Computed values

## Fe₂CoPdNi₂ (C2/m)
MACE-MPA-0 (machine-learned potential) results
unit cell volume: 146.5 Å³
number of formula units Z: 2

## yttrium gallium garnet (YGG)
r²SCAN+D4 results
cell volume: 1838 Å³
number of atoms in the cell: 160
volume per atom: 11.49 Å³

## hafnium(IV) sulfide (P6₃/mmc)
HSE06+D3 results
unit-cell volume (6 atoms): 127.2 Å³

## Ge₃Sn (P3m1)
LAK results
volume of the conventional unit cell: 220.1 Å³
number of atoms in the cell: 8